{"formula": "KYO2", "sg": "R-3m", "xc": "DFT-LDA", "conventional cell volume (hexagonal axes) [Å³]": 181.5, "number of formula units Z": 3}